When ZrAl8C7 in R-3m is calculated with r2SCAN, the magnetic moment per formula unit is 0.00 μB.

When Ba2Tl3Al in P3m1 is calculated with r2SCAN, the magnetic moment is 0.00 μB per formula unit.

When RbGe3As3 in Pnma is calculated with r2SCAN, the net magnetic moment is 0.00 μB/formula unit.

When RbCr(C2O4)2·2H2O in C2/m is calculated with r²SCAN+U (remark: the magnetic order is undecided), the magnetic moment is 3.0 μB per formula unit.

When SbBrF2 in I-4 is calculated with r²SCAN+D4, the net moment is 0.00 μB/formula unit.

We ran r2SCAN on LaHf2Ni9 in R-3m and found that its total magnetic moment is 0.5 μB/formula unit.

When L10 NiPd in P4/mmm is calculated with HSE06, the total magnetic moment per formula unit is 1.50 μB.

We ran r²SCAN+rVV10 on NH3F in R-3m and found that its total spin moment is 0.00 μB/formula unit.

When LiSrVF6 in P312 is calculated with r²SCAN+U, the net magnetic moment is 2.00 μB per formula unit.

We ran r2SCAN on HfTa2N4 in Cmcm and found that its total magnetic moment is 0.00 μB per formula unit.

When Ca2NiPdNH in Pmmm is calculated with r2SCAN (remark: the magnetic order is undecided), the magnetic moment is 0.55 μB per formula unit.

We ran r2SCAN on Rb2YPd5As2 in Cmcm and found that its magnetic moment per formula unit is 0.00 μB.

We ran r2SCAN on RbFe(SeO4)2 in C2/m and found that its magnetic moment is 0.00 μB/formula unit.

We ran r²SCAN+U+rVV10 on Cs2NiBr5 in I4mm and found that its net magnetic moment is 1.00 μB/formula unit.

When Y6MoO12 in R-3 is calculated with r2SCAN, the magnetic moment is 0.00 μB/formula unit.

When Li3SbTe3 in R3m is calculated with HSE06, the magnetic moment per formula unit is 0.00 μB.

We ran r²SCAN+rVV10 on Mg5SiP2 in P2_1/c and found that its M_tot per f.u. is 0.00 μB.

We ran HSE06 on Te2O5 in Pna21 and found that its net magnetic moment is 0.00 μB per formula unit.

When UCu2Si2 in P4/nmm is calculated with HSE06 (remark: another spin order may be lower), the M_tot per f.u. is 2.18 μB.

When CuBe2AlSe4 in I-4 is calculated with r2SCAN, the total spin moment per formula unit is 0.00 μB.

When zirconium tungstomolybdate (ZrWMoO8) in P3m1 is calculated with r²SCAN+D4, the net magnetic moment is 0.00 μB per formula unit.

When USbSe in P4/nmm is calculated with r2SCAN, the net moment per formula unit is 2.80 μB.

We ran r2SCAN on Ag2FeSnS4 in I-4 and found that its total magnetic moment is 0.00 μB per formula unit.

When Cu2AuF6 in C2/c is calculated with r2SCAN, the magnetic moment is 0.00 μB per formula unit.

We ran r2SCAN on Sc3FeB7 in Cmcm and found that its magnetic moment is 0.37 μB/formula unit.

When ScMg2Cu in I4/mmm is calculated with r2SCAN, the total spin moment per formula unit is 0.00 μB.

We ran r2SCAN on WMo2C3 in R32 and found that its net moment is 0.00 μB/formula unit.

When Rb2PdCuF6 in Fm-3m is calculated with BLYP, the magnetic moment is 0.00 μB per formula unit.

When EuZnBi in P63/mmc is calculated with r2SCAN (remark: another spin order may be lower), the magnetic moment is 7.23 μB per formula unit.

When Sr2CaRuO6 in Fm-3m is calculated with PBE, the net magnetic moment is 0.00 μB per formula unit.

When Ca3Co3Fe2O12 in I4_1/acd is calculated with r²SCAN+U, the net magnetic moment is 3.0 μB per formula unit.

We ran r²SCAN+U+rVV10 on MnSbF8 in P-1 and found that its total spin moment per formula unit is 0.00 μB.